According to r2SCAN+rVV10, Fe2O3·5H2O [C2] has a cell volume V of 339.2 Å³ and a number of atoms in the cell of 40.
According to DFT-r2SCAN, Al2Co2YB [P4/mmm] has a cell volume V of 84.60 Å³ and a number of atoms in the cell of 6.
According to PET-OMAD-S (machine-learned potential), cubic cesium silver indium bromide has a cell volume V (40 atoms) of 1301 Å³.
According to r2SCAN+SOC, ScY2AgC [P4/mmm] has a cell volume V (Z = 1) of 108.3 Å³.
According to DFT-r2SCAN, Pb8O14B4 [Aea2] has a cell volume V (Z = 4) of 1700 Å³ and a volume per atom of 16.35 Å³.
At the r2SCAN+rVV10 level, VFr2TeSe2 [C2/m] shows a cell volume V (Z = 4) of 969.8 Å³ and a volume per atom of 40.41 Å³.
At the LAK level, Pb4B2O10S [P2_1/c] shows a cell volume V (Z = 4) of 1034 Å³ and a volume per atom of 15.21 Å³.
According to DFT-r2SCAN, YCuP2 [I-4m2] has a cell volume V of 140.5 Å³, a number of formula units Z of 2 and a volume per atom of 17.56 Å³.